Computed values

r2SCAN run on Pt2NiIrAl6 [P3m1] finished: cell volume V (10 atoms) = 153.1 Å³, volume per atom = 15.31 Å³
WC run on Al2AsSb [P3m1] finished: cell volume V = 105.5 Å³, number of formula units Z = 1
PBE run on Ba3Zr2O7 [I4/mmm] finished: unit cell volume = 392.1 Å³, number of formula units Z = 2, volume per atom = 16.34 Å³
r²SCANh run on chalcopyrite AgAlSe2 [I-42d] finished: unit cell volume = 393.0 Å³, number of atoms in the cell = 16, volume per atom = 24.56 Å³
MEAM (force field) run on NiAl3 [P21/m] (remark: doubtful: it relaxed to a cell whose proportions differ from the given one's by over 8%) finished: conventional cell volume = 119.0 Å³, number of formula units Z = 2, volume per atom = 14.87 Å³
r2SCAN run on Ni3ZnAs2 [P6/mmm] finished: unit cell volume = 84.66 Å³, number of atoms in the cell = 6
OFR2 run on Ti2TaAl3 [Cmmm] finished: conventional cell volume = 191.5 Å³, number of formula units Z = 2
r²SCAN+D4 run on BiInS3 [R3m] finished: volume of the conventional unit cell (hexagonal axes, Z = 3) = 365.6 Å³
PET-OMat-S (machine-learned potential) run on Ti2MnRh [P4/mmm] finished: unit cell volume (4 atoms) = 55.99 Å³
r2SCAN run on PdAsS [P213] finished: unit cell volume (Z = 4) = 215.0 Å³
PET-OMAD-S (machine-learned potential) run on La4Hg3Ga [R-3m] finished: cell volume (hexagonal axes, Z = 3) = 659.6 Å³
LDA run on RhPtIrAl3 [P4mm] finished: cell volume V (6 atoms) = 80.13 Å³